compound  space group  theory  result
HoIn3  Pm-3m, No. 221  r²SCAN  mean atoms-in-molecules (AIM) basin volume for Ho 18.1 Å3; mean atoms-in-molecules (AIM) basin volume for In 26.2 Å3
AlAuGaNb  Pmmm, No. 47  r²SCAN  mean atoms-in-molecules (AIM) basin volume for Nb 16.2 Å3; mean atoms-in-molecules (AIM) basin volume for Au 23.1 Å3; mean atoms-in-molecules (AIM) basin volume for Ga 15.2 Å3; mean atoms-in-molecules (AIM) basin volume for Al 10.0 Å3